Computed values

Ca4LaO(BO3)3 (Cm) by r2SCAN meta-GGA -> theoretical nonpolar reference bandgap 3.61 eV
HfZrO₄ (hafnium zirconate) (P2₁, no. 4) by r2SCAN meta-GGA -> theoretical nonpolar reference bandgap 4.85 eV